MACE-MPA-0+D3(BJ) (machine-learned potential) gives monoclinic Ga₆P₅Sb (0 1 0) (Cm, #8) (17.6 Å thin film) a surface energy σ of 0.99 J m⁻².